First-principles data

monoclinic Ag$_2$GeHgS$_4$ (Pc) | r2SCAN shifted to the HSE06 gap | computed absorption onset relative to the band gap 0.05 eV | optical absorption edge at 10 μm⁻¹ (direct transitions only) 2.80 eV | absorption coefficient at 589 nm from direct transitions 5.8 per μm | limiting efficiency of a 0.5-micrometre-thick solar cell based on the direct absorption spectrum 29.4 %
V3O5F (Pmn21) | DFT-HSE06 | computed minimum direct energy gap 1.51 eV
orthorhombic AlNb$_2$Zr (Cmcm) | DFT-r2SCAN | maximum ρλ over the transport axes 19.5 ×10⁻¹⁶ Ω m²
orthorhombic AlCuSSe (I2$_1$2$_1$2$_1$), (010) in-plane biaxial strain of +3% | DFT-PBEsol (remark: doubtful: it relaxed to a cell whose proportions differ from the given one's by over 8%) | energy relative to the unstrained structure 9.511 meV per atom | mean in-plane stress σ$_∥$ (positive = tensile) 2.563 GPa
Pd2Se3 (Pmmn) | r2SCAN+rVV10 | average Pd Bader charge 0.17 e | average Se Bader charge -0.11 e
monoclinic C$_6$H$_{16}$N$_2$O$_6$ (P2$_1$) | r2SCAN+rVV10 shifted to the HSE06 gap | long-wavelength refractive index 1.55 | electronic dielectric constant 2.41 | refractive index n (λ = 589 nm) 1.56 | birefringence in the long-wavelength limit 0.065 | double refraction for 589 nm light 0.070 | V-number 65
orthorhombic Ca$_2$CuF$_6$ (Cmce) | DFT-r2SCAN | magnetic moment per atom 0.1 Bohr magnetons per atom
CoCrS2 (P-4m2) | r2SCAN+rVV10 | absorptive part of the interband relative permittivity at 3 eV 9.9 | absorptive part of the interband relative permittivity at 5 eV 3.5